According to r2SCAN+rVV10, amorphous As18Ge16P7Se59 (remark: a learned potential made the glass; this method failed its lab check; its conductivities tend to be low) has a Allen-Feldman thermal conductivity at 300 K of 0.146 W/(m K) and a thermal diffusivity at 300 K of 0.111 mm²/s. At the HSE06 level, CaIrF₆ [C2/m] shows a computed band gap of 2.1 eV. At the r2SCAN+rVV10 level, LiAg₅Br₂Cl₄ [Amm2] shows an electron density of states mass of 0.32 m_e, an effective density of conduction states at 300 K of 4.5e+18 per cm³, a distance to the next conduction band of 2.50 eV, a hole mass of 1.3 m_e, a hole density of states mass of 2.7 m_e and an effective density of valence states at 300 K of 1.1e+20 per cm³. According to HSE06, interstitial Cu in amorphous Si2N2O (mean over sites) (remark: this method failed its lab check in oxides; a learned potential made the glass) has a transition level above valence band (+1/-1) of 2.97 eV and a transition level below conduction band (+1/-1) of 1.71 eV. At the r²SCAN level, Ca₂Pt₆GaB [R3̄m] shows a formation energy of -0.8 eV/atom. At the r²SCAN level, Ca₆Se₃O₂ [C2/m] (-1% (001) biaxial strain) shows a lowest optical phonon at the zone centre (negative if imaginary) of 80.46 cm⁻¹. According to r2SCAN with HSE06 band edges, CuGaTeS [Cc] has a p type limit above valence band of -0.22 eV and a n type limit below conduction band of 0.66 eV. At the r²SCAN level, ZrNi₆Zn₅ [P2/m] shows a shear modulus of 51.4 GPa, a Young's modulus of 139 GPa, a Poisson ratio of 0.36, a density of 8.63 g/cm³, a hydrostatic bulk modulus of 162 GPa and a universal anisotropy index of 4.4.